vanadium tungsten oxide (V₅W₃O₂₀) (space group P1̄, triclinic); r2SCAN+U; elastic constant (C11): 289 GPa; elastic constant (C12): 68.6 GPa; elastic constant (C13): 107 GPa; elastic constant (C22): 121 GPa; elastic constant (C23): 89.8 GPa; elastic constant (C33): 220 GPa
Ba3Rh2Bi4 (space group C2/m); r2SCAN+rVV10; elastic constant (C44): 14.3 GPa; elastic constant (C55): 14.8 GPa; elastic constant (C66): 34.0 GPa; elastic constant (C15): 9.3 GPa; elastic constant (C25): 3.7 GPa; elastic constant (C35): -5.2 GPa
ScNbSi (space group I4/mmm); SevenNet-0 (machine-learned potential); shear modulus (Hill average): 28.93 GPa; Young's modulus (Hill average): 80.58 GPa; elastic constant C11: 154.6 GPa; elastic constant C12: 114.2 GPa; elastic constant C13: 99.58 GPa; elastic constant C33: 189.9 GPa
magnesium boride (MgB₄) (space group Pnma, orthorhombic); r2SCAN+SOC (remark: The undoped crystal's own electrons and holes change the coefficient by 10 μV/K or more up to 10¹⁸ per cm³ at 600 K and up to 10¹⁹ at 900 K, and the second set's often at heavier doping and lower temperature too. Those values hang on the gap, and on giving electrons and holes the same relaxation time. r2SCAN usually makes a gap too narrow. HSE06 gives these bands a gap of 0.67 eV); undoped conductivity over relaxation time (c, 300 K): 0.00038 ×10¹⁸ per Ω m s; undoped conductivity over relaxation time (c, 600 K): 0.070 ×10¹⁸ per Ω m s; undoped conductivity over relaxation time (c, 900 K): 0.49 ×10¹⁸ per Ω m s
Y₂SiAt₂ (space group R3̄m, rhombohedral); r2SCAN+rVV10 shifted to the HSE06 gap; refractive index at 589 nm (across c): 1.96; refractive index at 589 nm (along c): 3.43
K₂WBr₂Cl₄ (space group I4/m, tetragonal); r2SCAN+U+rVV10; volume: 27.6 Å³/atom
Ca2MnFeO5 (space group Pnma); r2SCAN+U and HSE06; strongest infrared line: 593 cm-1; strongest infrared line's intensity: 1146 km/mol; total infrared intensity: 7812 km/mol; highest polar longitudinal frequency: 758 cm-1
barium aluminum sulfide (BaAl₄S₇) (space group Pmn2₁, orthorhombic), F substitutional on S (F(S)), Wyck. 2a, frac. coords. 0 0.86 0.52; r2SCAN with HSE06 band edges; transition level above valence band (+1/-1): 3.14 eV; transition level below conduction band (+1/-1): 1.01 eV
gadolinium copper oxide (GdCuO₃) (space group Pnma, orthorhombic); DFT-r2SCAN; electron mass (along b): 0.80 m_e; electron mass (along a): 2.7 m_e; electron mass (along c): 2.9 m_e
SrCoSbO₅ (space group C2/c, monoclinic); r2SCAN+U (remark: without LO-TO splitting); highest zone-center phonon frequency: 808 cm-1
MgZr4Zn5 (space group P4/mmm); DFT-r2SCAN; shear modulus: 38.9 GPa; Young's modulus: 103 GPa; Poisson ratio: 0.32; density: 6.54 g/cm³; hydrostatic bulk modulus: 97.4 GPa; universal anisotropy index: 2.2
luzonite-type In₀.₂₅Ga₀.₇₅P, interstitial H (Hᵢ), under the most favorable growth conditions for the defect; r2SCAN with HSE06 band edges; formation energy with Fermi level at valence band top (charge +1): 1.05 eV; formation energy with Fermi level at valence band top (charge -1): 3.65 eV
Mn2PtB2 (space group Cmmm); MACE-MPA-0 (machine-learned potential) (remark: doubtful: it relaxed to a cell whose proportions differ from the given one's by over 8%); lowest optical phonon at the zone centre (negative if imaginary): 133.6 cm⁻¹
TiAs₂O₆F₂ (space group P3̄m1, trigonal), at the lattice parameters of HfAs₂O₆F₂; SevenNet-0+D3(BJ) (machine-learned potential); lowest optical phonon at the zone centre (negative if imaginary): -53.98 cm⁻¹
YScIr₂ intermetallic (space group Cmmm, orthorhombic); DFT-r2SCAN; interband ε2 (0.5 eV): 104; interband ε2 (0.75 eV): 81; interband ε2 (1 eV): 48; interband ε2 (1.25 eV): 30; interband ε2 (1.5 eV): 19; interband ε2 (2 eV): 9.1
nickel thorium selenide (Ni₂ThSe₄) (space group I4₁/a, tetragonal); DFT-r2SCAN; volume: 21.5 Å³/atom
Sr2Ag2PBi (space group P3m1), (11-20) surface, 4.6 Å film; HISS; calculated band gap: 1.27 eV
HoRh2B2C (space group I4/mmm); DFT-r2SCAN; field gradient Vzz (Rh): 12.7 ×10²¹ V/m²; field gradient's asymmetry (Rh): 0.00; field gradient Vzz (B): -1.48 ×10²¹ V/m²; field gradient's asymmetry (B): 0.00; quadrupole coupling size (B): 1.45 MHz; highest NQR line (B): 0.727 MHz
double perovskite Ba₂ScSbO₆, F substitutional on O (F(O)), under the most favorable growth conditions for the defect; r2SCAN with HSE06 band edges; formation energy with Fermi level at valence band top (charge +1): -2.01 eV; formation energy with Fermi level at valence band top (charge 0): 2.15 eV; formation energy with Fermi level at valence band top (charge -1): 5.91 eV
Mg₂HfFe₉ intermetallic (space group R3̄m, rhombohedral); DFT-r2SCAN; field gradient Vzz (Mg): 0.33 ×10²¹ V/m²; field gradient's asymmetry (Mg): 0.00; quadrupole coupling size (Mg): 1.59 MHz; highest NQR line (Mg): 0.476 MHz; field gradient Vzz (Hf): 23.2 ×10²¹ V/m²; field gradient's asymmetry (Hf): 0.00
sodium scandium titanium oxide (Na₂ScTiO₄) (space group P2/m, monoclinic); optPBE-vdW; spin polarisation near the Fermi level: 89.72 %; largest spin moment on one atom: 0.765 μB
SrLaZn₄ intermetallic (space group Imm2, orthorhombic); DFT-r2SCAN; absorption of a small sphere in water (400 to 700 nm): 25 μm²/μm³; absorption of a small sphere in water (700 to 1350 nm): 4.5 μm²/μm³
D03 TaW₃; DFT-r2SCAN; elongation of the equilibrium shape: 1; flatness of the equilibrium shape: 1; share of the equilibrium shape on its main form of face: 59 %; mean surface energy of the equilibrium shape: 3.53 J/m²; formation energy of a 5 nm particle: 0.358 eV per atom; sphericity of the equilibrium shape: 0.96
Ca₃BCNCl₂ (space group Pnma, orthorhombic), calculated at 600 K; DFT-r2SCAN; frequency below which heat is carried in 100 nm grains (50%): 84 cm-1; frequency below which heat is carried in 100 nm grains (90%): 242 cm-1
magnesium nickel germanide (MgNi₂Ge) (space group Cmcm, orthorhombic); DFT-r2SCAN; nearest neighbours (Ni–Ge): 2.34 Å; nearest neighbours (Mg–Ni): 2.70 Å
calcium indium aluminum fluoride (CaInAlF₆) (space group P312, trigonal), free holes; HSE06+SOC; Seebeck coefficient at 600 K (doping 1e+18 per cm³): 749 μV/K; Seebeck coefficient at 600 K (doping 1e+19 per cm³): 551 μV/K; Seebeck coefficient at 600 K (doping 1e+20 per cm³): 354 μV/K; Seebeck coefficient at 600 K (doping 1e+21 per cm³): 170 μV/K
yttrium scandium oxide (Y₃ScO₆) (space group R3̄, rhombohedral); DFT-r2SCAN; rms displacement at 298 K (Y, c): 0.066 Å; rms displacement at 298 K (Y, perpendicular to c): 0.061 Å; rms displacement at 298 K (Sc, c): 0.067 Å; rms displacement at 298 K (Sc, perpendicular to c): 0.064 Å; rms displacement at 298 K (O, c): 0.080 Å; rms displacement at 298 K (O, perpendicular to c): 0.073 Å
Co3PdN (space group Pm-3m); DFT-HSE06; bulk modulus: 199 GPa
Cs2CaI3Br (space group Immm); r2SCAN shifted to the HSE06 gap+SOC; refractive index at long wavelengths: 1.77; electronic permittivity: 3.12; refractive index at 589 nm: 1.81; birefringence at long wavelengths: 0.026; birefringence at 589 nm: 0.030; Abbe number: 27
Ni₂RuZn intermetallic (space group P4/mmm, tetragonal); DFT-r2SCAN; log moment slope with log volume: 3.68; hydrostatic bulk modulus: 207 GPa
CsPuTaO6 (space group Imma); r2SCAN shifted to the HSE06 gap; refractive index at long wavelengths: 2.13; electronic permittivity: 4.55; refractive index at 589 nm: 2.24; birefringence at long wavelengths: 0.028; birefringence at 589 nm: 0.053; onset of direct absorption at 1 per μm: 2.64 eV
PbCu₂(TeO₃)₂Cl₂ (space group P2₁, monoclinic); r2SCAN+U; electrons per atom (filled shells, Te 5s): 1.4; band centre from the valence band top (filled shells, Te 5s): -8.46 eV; electrons per atom (filled shells, Te 5p): 1.9; band centre from the valence band top (filled shells, Te 5p): -4.32 eV; electrons per atom (filled shells, Cl 3p): 5.6; band centre from the valence band top (filled shells, Cl 3p): -1.83 eV